First-principles data

NiWO4 (P2/c), bands: r2scan
functional: constrained RPA (on r2SCAN's bands without spin)
cRPA Hubbard U for the frontier d bands: 2.7 eV
cRPA Hund's coupling J for the frontier d bands: 0.47 eV
U/W (cRPA, frontier d bands): 2.50
ion-to-ion electron-transfer cost over the orbitals' spread due to hopping: 3.27